DFT results

r²SCAN predicts that Cu5Pt4Co (P-1) has a field gradient Vzz (Co) of -2.51 ×10²¹ V/m², a field gradient's asymmetry (Co) of 0.45, a quadrupole coupling size (Co) of 25.4 MHz and a highest NQR line (Co) of 5.34 MHz.
GW (G₀W₀@r2SCAN) predicts that Sc3GaO6 (R-3) has a calculated least direct gap of 7.18 eV, a quasiparticle weight at valence top of 0.77, a quasiparticle weight at conduction bottom of 0.80, a calculated band gap with spin-orbit coupling of 7.10 eV and a calculated least direct gap with spin-orbit coupling of 7.18 eV.
r²SCAN gives Bi2ThLi2 (P-3m1) (at 1 GPa) a mean electron mass of 0.43 electron masses.
rev-vdW-DF2 gives a (10-10) slab of TiPo (P6_3/mmc) (film 9.7 angstroms in thickness) a calculated band gap of 0.0 eV.
r2SCAN with HSE06 band edges predicts that crystalline Zr3NbC4 on amorphous Al2O3 with 2 O/nm² between them (remark: a learned potential made the glass; doubtful) has a hole barrier of 4.651 eV.
r2SCAN+rVV10 predicts that a (100) slab of Nb3Ag2O7F3 (P2_1) has a surface semilocal ionisation energy of 8.24 eV and a surface semilocal electron affinity of 6.31 eV.
r²SCAN gives InZn2PdSc4 (R-3m) a bulk modulus of 87 GPa.
r²SCAN gives CoMnSrAs2 (I-4m2) a field gradient Vzz (Sr) of 2.69 ×10²¹ V/m², a field gradient's asymmetry (Sr) of 0.60, a quadrupole coupling size (Sr) of 19.8 MHz, a highest NQR line (Sr) of 3.21 MHz, a field gradient Vzz (Mn) of 2.34 ×10²¹ V/m² and a field gradient's asymmetry (Mn) of 0.14.